First-principles data

r2SCAN+rVV10 with HSE06 band edges run on Ti₅Si₄ (001) on a CdZnTe₂ (100) [zincblende (110)] substrate (remark: this method failed a lab check: a barrier's change between two metals on one substrate) finished: Schottky barrier Φn = 0.55 eV, Schottky barrier Φp = 0.98 eV
r2SCAN+rVV10 with HSE06 band edges run on PtSi (100) on a SrBi₂O₄ (100) substrate (remark: this method failed a lab check: a barrier's change between two metals on one substrate) finished: Schottky barrier Φn = 0.801 eV, Schottky barrier Φp = 2.73 eV
r2SCAN with HSE06 band edges run on NbC on CdSe(000-1) (remark: this method failed a lab check: a barrier's change between two contacts on one III–V crystal; this method failed a lab check: a barrier's change between two nitrides or other such compounds on Si or Ge) finished: Schottky barrier Φn = 0.25 eV, Schottky barrier Φp = 1.17 eV
r2SCAN+rVV10 with HSE06 band edges run on 1L WSe₂ supported on VS₂ (remark: this method failed a lab check: a barrier's change between two contacts, against spectra) finished: Schottky barrier Φn = 1.75 eV, Schottky barrier Φp = 0.00296 eV
r2SCAN+rVV10 with HSE06 band edges run on PaN (111) on an InSiTe₃ (0001) substrate (remark: this method failed a lab check: a barrier's change between two metals on one substrate) finished: Schottky barrier Φn = 0.01 eV, Schottky barrier Φp = 0.87 eV
r2SCAN+rVV10 with HSE06 band edges run on Au (001) on SrF₂ (111) finished: Schottky barrier Φn = 4.46 eV
r2SCAN+rVV10 with HSE06 band edges run on Mo₂N (100) on an Al₄C₃ (0001) substrate (remark: this method failed a lab check: a barrier's change between two metals on one substrate) finished: Schottky barrier Φn = 0.61 eV, Schottky barrier Φp = 1.53 eV
r2SCAN+rVV10 with HSE06 band edges run on Rh(001) on ZrO2(210) (polar orthorhombic hafnia structure) finished: Schottky barrier Φn = 2.29 eV